lanthanum niobate (LaNbO$_{4}$) (#36); r²SCAN; density: 5.98 g/cm³; energy above competing phases: 33 meV/atom; cohesive energy: 7.01 eV/atom; vs observed: LaNbO4 (monoclinic, C2/c): density 5.906 g/cm³ (powder, X-ray density, XRD unit cell)
CrGaV$_{2}$O$_{8}$ (#12); r²SCAN; density: 4.239 g/cm³; mean distance to the nearest neighbour: 1.748 Å; lattice constant a: 8.203 Å; lattice constant b: 5.563 Å; lattice constant c: 6.036 Å; β of the conventional cell: 90.07 °
HfPd$_{4}$In$_{3}$ (#166); r²SCAN; density: 11.20 g/cm³; mean distance to the nearest neighbour: 2.784 Å; lattice constant a: 4.640 Å; lattice constant c: 22.62 Å; mean distance from the In site to its first shell of neighbours: 2.989 Å
HfMoO$_{4}$ (#12); r²SCAN+U; density: 7.72 g/cm³; energy above competing phases: 56 meV/atom
AgAuAs$_{2}$O$_{4}$ (#6); GGA-PBEsol; density: 7.604 g/cm³; mean distance to the nearest neighbour: 1.909 Å; lattice constant a: 5.631 Å; lattice constant b: 3.054 Å; lattice constant c: 6.689 Å; β of the conventional cell: 100.0 °
3R-tungsten diselenide (#160); r²SCAN+rVV10; density: 9.133 g/cm³; mean distance to the nearest neighbour: 2.530 Å; lattice constant a: 3.302 Å; lattice constant c: 19.74 Å; mean distance from W to its 6 nearest neighbours: 2.531 Å; vs observed: WSe2 (2H, P63/mmc): density 9.4 g/cm³
SrTi$_{2}$As$_{2}$O (#123); r²SCAN; density: 5.05 g/cm³; energy above competing phases: 33 meV/atom; cohesive energy: 5.05 eV/atom; states at Fermi level: 0.33 per eV per atom
TaW$_{4}$ (#166); r²SCAN; density: 18.73 g/cm³; mean distance to the nearest neighbour: 2.746 Å; lattice constant a: 4.512 Å; lattice constant c: 13.82 Å; mean distance from the W site to its 8 nearest neighbours: 2.761 Å
CaMnHf$_{2}$Se$_{6}$ (#12); r²SCAN; density: 5.84 g/cm³; energy above competing phases: 30 meV/atom; cohesive energy: 4.88 eV/atom
Mo$_{2}$Pt$_{3}$Ni (#187); GGA-PBEsol; density: 16.11 g/cm³; mean distance to the nearest neighbour: 2.672 Å; lattice constant a: 2.763 Å; lattice constant c: 13.03 Å; mean distance from the Pt site to its 12 nearest neighbours: 2.729 Å
HoMnSi (#62); r²SCAN; density: 7.33 g/cm³; energy above competing phases: -6 meV/atom; states at Fermi level: 0.75 per eV per atom
InAlNbTe$_{5}$ (#3); r²SCAN+rVV10; density: 5.42 g/cm³; energy above competing phases: 25 meV/atom; cohesive energy: 3.69 eV/atom